Simulation summary

crystal & space group & functional & remark & result \\
\hline
SmTbGeCl$_{2}$ & P3m1 & r²SCAN+rVV10 shifted to the HSE06 gap & 4f levels left out & theoretical E$_{onset}$ − E$_{g}$ 0.46 eV; direct absorption edge (α = 10 μm⁻¹) 0.91 eV; direct optical absorption coefficient α at λ = 589 nm 35 per μm; ideal solar conversion efficiency of a 0.5 micron thick PV cell without phonon-assisted absorption 6.2 % \\
SrY$_{2}$Se$_{4}$ & Cmcm & r²SCAN+rVV10 shifted to the HSE06 gap & - & theoretical E$_{onset}$ − E$_{g}$ 0.68 eV; direct absorption edge (α = 10 μm⁻¹) 3.25 eV; direct optical absorption coefficient α at λ = 589 nm 0.00 per μm; ideal solar conversion efficiency of a 0.5 micron thick PV cell without phonon-assisted absorption 9.5 % \\
Fr$_{2}$Na$_{2}$IrO$_{4}$ & C2/m & r²SCAN shifted to the HSE06 gap & - & theoretical E$_{onset}$ − E$_{g}$ 0.05 eV; direct absorption edge (α = 10 μm⁻¹) 2.96 eV; direct optical absorption coefficient α at λ = 589 nm 0.00 per μm; ideal solar conversion efficiency of a 0.5 micron thick PV cell without phonon-assisted absorption 10.9 % \\
C$_{32}$H$_{16}$GeI$_{2}$N$_{8}$ & P$\bar{1}$ & r²SCAN+rVV10 shifted to the HSE06 gap & - & theoretical E$_{onset}$ − E$_{g}$ 0.00 eV; direct absorption edge (α = 10 μm⁻¹) 1.47 eV \\
Ca$_{2}$PbSe$_{3}$ & Immm & r²SCAN shifted to the HSE06 gap with spin–orbit coupling & - & theoretical E$_{onset}$ − E$_{g}$ 0.00 eV; direct absorption edge (α = 10 μm⁻¹) 2.11 eV; ideal solar conversion efficiency of a 0.5 micron thick PV cell without phonon-assisted absorption 23.0 % \\
Li2AgGeF8 & Cmmm & r²SCAN shifted to the HSE06 gap & - & theoretical E$_{onset}$ − E$_{g}$ 0.02 eV; direct absorption edge (α = 10 μm⁻¹) 3.08 eV; direct optical absorption coefficient α at λ = 589 nm 0.00 per μm; ideal solar conversion efficiency of a 0.5 micron thick PV cell without phonon-assisted absorption 1.7 % \\
MnMoF$_{6}$ & P$\bar{1}$ & r²SCAN+U shifted to the HSE06 gap & - & theoretical E$_{onset}$ − E$_{g}$ 0.08 eV; direct absorption edge (α = 10 μm⁻¹) 4.00 eV; direct optical absorption coefficient α at λ = 589 nm 0.00 per μm; ideal solar conversion efficiency of a 0.5 micron thick PV cell without phonon-assisted absorption 11.8 % \\
Cs$_{2}$SrU$_{2}$S$_{7}$ & I4/mmm & r²SCAN+rVV10 shifted to the HSE06 gap & - & theoretical E$_{onset}$ − E$_{g}$ 0.08 eV; direct absorption edge (α = 10 μm⁻¹) 2.34 eV; direct optical absorption coefficient α at λ = 589 nm 0.91 per μm; ideal solar conversion efficiency of a 0.5 micron thick PV cell without phonon-assisted absorption 19.6 % \\
V$_{2}$Ru$_{2}$SbAs & Pm & r²SCAN shifted to the HSE06 gap & - & theoretical E$_{onset}$ − E$_{g}$ 0.53 eV; direct absorption edge (α = 10 μm⁻¹) 1.82 eV; direct optical absorption coefficient α at λ = 589 nm 64 per μm; ideal solar conversion efficiency of a 0.5 micron thick PV cell without phonon-assisted absorption 19.1 % \\
Ag$_{2}$CdSiSe$_{4}$ & I$\bar{4}$2m & r²SCAN+rVV10 shifted to the HSE06 gap & - & theoretical E$_{onset}$ − E$_{g}$ 0.10 eV; direct absorption edge (α = 10 μm⁻¹) 2.82 eV; direct optical absorption coefficient α at λ = 589 nm 4.3 per μm; ideal solar conversion efficiency of a 0.5 micron thick PV cell without phonon-assisted absorption 28.0 % \\
Cs$_{3}$BaPb$_{2}$Br$_{9}$ & P$\bar{3}$m1 & r²SCAN shifted to the HSE06 gap with spin–orbit coupling & - & theoretical E$_{onset}$ − E$_{g}$ 0.05 eV; direct absorption edge (α = 10 μm⁻¹) 3.21 eV; direct optical absorption coefficient α at λ = 589 nm 0.00 per μm; ideal solar conversion efficiency of a 0.5 micron thick PV cell without phonon-assisted absorption 7.5 % \\
Cs$_{3}$LaPu$_{2}$S$_{6}$ & C2/m & r²SCAN+rVV10 shifted to the HSE06 gap & - & theoretical E$_{onset}$ − E$_{g}$ 0.60 eV; direct absorption edge (α = 10 μm⁻¹) 3.76 eV; direct optical absorption coefficient α at λ = 589 nm 0.00 per μm; ideal solar conversion efficiency of a 0.5 micron thick PV cell without phonon-assisted absorption 8.1 % \\
CsIn2Sn2Cl7 & Imm2 & r²SCAN+rVV10 shifted to the HSE06 gap & - & theoretical E$_{onset}$ − E$_{g}$ 0.02 eV; direct absorption edge (α = 10 μm⁻¹) 2.69 eV; direct optical absorption coefficient α at λ = 589 nm 0.00 per μm; ideal solar conversion efficiency of a 0.5 micron thick PV cell without phonon-assisted absorption 16.9 % \\
iron indium selenide & I$\bar{4}$2m & r²SCAN+rVV10 shifted to the HSE06 gap & - & theoretical E$_{onset}$ − E$_{g}$ 0.45 eV; direct absorption edge (α = 10 μm⁻¹) 2.76 eV; direct optical absorption coefficient α at λ = 589 nm 0.51 per μm; ideal solar conversion efficiency of a 0.5 micron thick PV cell without phonon-assisted absorption 15.9 % \\
Ag$_{2}$PdF$_{7}$ & C2/c & r²SCAN shifted to the HSE06 gap & - & theoretical E$_{onset}$ − E$_{g}$ 0.02 eV; direct absorption edge (α = 10 μm⁻¹) 1.26 eV; direct optical absorption coefficient α at λ = 589 nm 14 per μm; ideal solar conversion efficiency of a 0.5 micron thick PV cell without phonon-assisted absorption 28.6 % \\
Rb$_{3}$CeSc$_{2}$S$_{6}$ & C2/m & r²SCAN+rVV10 shifted to the HSE06 gap & - & theoretical E$_{onset}$ − E$_{g}$ 0.07 eV; direct absorption edge (α = 10 μm⁻¹) 5.24 eV; direct optical absorption coefficient α at λ = 589 nm 0.00 per μm; ideal solar conversion efficiency of a 0.5 micron thick PV cell without phonon-assisted absorption 6.5 % \\
RbVS3 & Cmc21 & r²SCAN+rVV10 shifted to the HSE06 gap & - & theoretical E$_{onset}$ − E$_{g}$ 0.39 eV; direct absorption edge (α = 10 μm⁻¹) 2.09 eV; direct optical absorption coefficient α at λ = 589 nm 11 per μm; ideal solar conversion efficiency of a 0.5 micron thick PV cell without phonon-assisted absorption 20.2 % \\
Gd$_{7}$Ti$_{8}$O$_{26}$ & P1 & r²SCAN+U shifted to the HSE06 gap & - & theoretical E$_{onset}$ − E$_{g}$ 0.04 eV; direct absorption edge (α = 10 μm⁻¹) 4.57 eV; direct optical absorption coefficient α at λ = 589 nm 0.53 per μm; ideal solar conversion efficiency of a 0.5 micron thick PV cell without phonon-assisted absorption 15.1 % \\
Gd$_{6}$OsO$_{12}$ & R$\bar{3}$ & r²SCAN shifted to the HSE06 gap & - & theoretical E$_{onset}$ − E$_{g}$ 0.03 eV; direct absorption edge (α = 10 μm⁻¹) 1.63 eV; direct optical absorption coefficient α at λ = 589 nm 0.00 per μm; ideal solar conversion efficiency of a 0.5 micron thick PV cell without phonon-assisted absorption 21.9 % \\
PbFCl-type zirconium oxysulfide & - & r²SCAN shifted to the HSE06 gap & - & theoretical E$_{onset}$ − E$_{g}$ 0.78 eV; direct absorption edge (α = 10 μm⁻¹) 3.14 eV; direct optical absorption coefficient α at λ = 589 nm 0.45 per μm; ideal solar conversion efficiency of a 0.5 micron thick PV cell without phonon-assisted absorption 13.6 % \\
CsLiMgPo$_{2}$ & I$\bar{4}$m2 & r²SCAN shifted to the HSE06 gap with spin–orbit coupling & - & theoretical E$_{onset}$ − E$_{g}$ 0.07 eV; direct absorption edge (α = 10 μm⁻¹) 2.89 eV; direct optical absorption coefficient α at λ = 589 nm 3.4 per μm; ideal solar conversion efficiency of a 0.5 micron thick PV cell without phonon-assisted absorption 27.2 % \\
Tl$_{2}$PbIn$_{2}$Cl$_{6}$ & C2/m & r²SCAN+rVV10 shifted to the HSE06 gap & - & theoretical E$_{onset}$ − E$_{g}$ 0.45 eV; direct absorption edge (α = 10 μm⁻¹) 3.42 eV; direct optical absorption coefficient α at λ = 589 nm 0.00 per μm; ideal solar conversion efficiency of a 0.5 micron thick PV cell without phonon-assisted absorption 3.1 % \\
TlYTe$_{2}$ & R$\bar{3}$m & r²SCAN+rVV10 shifted to the HSE06 gap & - & theoretical E$_{onset}$ − E$_{g}$ 1.50 eV; direct absorption edge (α = 10 μm⁻¹) 2.95 eV; direct optical absorption coefficient α at λ = 589 nm 0.022 per μm; ideal solar conversion efficiency of a 0.5 micron thick PV cell without phonon-assisted absorption 4.4 % \\
MgCd$_{4}$S$_{5}$ & I$\bar{4}$ & r²SCAN+rVV10 shifted to the HSE06 gap & - & theoretical E$_{onset}$ − E$_{g}$ 0.02 eV; direct absorption edge (α = 10 μm⁻¹) 3.71 eV; direct optical absorption coefficient α at λ = 589 nm 0.00 per μm; ideal solar conversion efficiency of a 0.5 micron thick PV cell without phonon-assisted absorption 10.3 % \\
KAgCrCl6 & C2 & r²SCAN+U+rVV10 shifted to the HSE06 gap & - & theoretical E$_{onset}$ − E$_{g}$ 0.03 eV; direct absorption edge (α = 10 μm⁻¹) 2.22 eV; direct optical absorption coefficient α at λ = 589 nm 0.96 per μm; ideal solar conversion efficiency of a 0.5 micron thick PV cell without phonon-assisted absorption 25.3 % \\
LiCaNpN$_{3}$ & P2$_{1}$/m & r²SCAN shifted to the HSE06 gap & - & theoretical E$_{onset}$ − E$_{g}$ 0.11 eV; direct optical absorption coefficient α at λ = 589 nm 0.00 per μm; ideal solar conversion efficiency of a 0.5 micron thick PV cell without phonon-assisted absorption 11.4 % \\
K$_{3}$Y$_{3}$MnS$_{8}$ & R$\bar{3}$m & r²SCAN+rVV10 shifted to the HSE06 gap & - & theoretical E$_{onset}$ − E$_{g}$ 0.31 eV; direct absorption edge (α = 10 μm⁻¹) 1.78 eV; direct optical absorption coefficient α at λ = 589 nm 12 per μm; ideal solar conversion efficiency of a 0.5 micron thick PV cell without phonon-assisted absorption 25.2 % \\
La$_{3}$MoO$_{7}$ & Pmn2$_{1}$ & r²SCAN+U shifted to the HSE06 gap & - & theoretical E$_{onset}$ − E$_{g}$ 0.13 eV; direct absorption edge (α = 10 μm⁻¹) 1.79 eV; ideal solar conversion efficiency of a 0.5 micron thick PV cell without phonon-assisted absorption 16.7 % \\
MnPd3O6 & Cmmm & r²SCAN+U shifted to the HSE06 gap & - & theoretical E$_{onset}$ − E$_{g}$ 0.09 eV; direct absorption edge (α = 10 μm⁻¹) 1.48 eV; direct optical absorption coefficient α at λ = 589 nm 22 per μm; ideal solar conversion efficiency of a 0.5 micron thick PV cell without phonon-assisted absorption 27.8 % \\
CsSm$_{2}$CuS$_{4}$ & Cmcm & r²SCAN+rVV10 shifted to the HSE06 gap & 4f levels left out & theoretical E$_{onset}$ − E$_{g}$ 1.32 eV; direct absorption edge (α = 10 μm⁻¹) 3.44 eV; direct optical absorption coefficient α at λ = 589 nm 0.63 per μm; ideal solar conversion efficiency of a 0.5 micron thick PV cell without phonon-assisted absorption 11.2 % \\
NdHoCl$_{3}$ & C2/m & r²SCAN+rVV10 shifted to the HSE06 gap & 4f levels left out & theoretical E$_{onset}$ − E$_{g}$ 0.13 eV; direct absorption edge (α = 10 μm⁻¹) 1.42 eV; direct optical absorption coefficient α at λ = 589 nm 36 per μm; ideal solar conversion efficiency of a 0.5 micron thick PV cell without phonon-assisted absorption 28.6 % \\
anti-Ruddlesden-Popper Sr$_{4}$Sb$_{2}$O & - & r²SCAN+rVV10 shifted to the HSE06 gap & - & theoretical E$_{onset}$ − E$_{g}$ 0.16 eV; direct absorption edge (α = 10 μm⁻¹) 2.41 eV; direct optical absorption coefficient α at λ = 589 nm 4.9 per μm; ideal solar conversion efficiency of a 0.5 micron thick PV cell without phonon-assisted absorption 25.3 % \\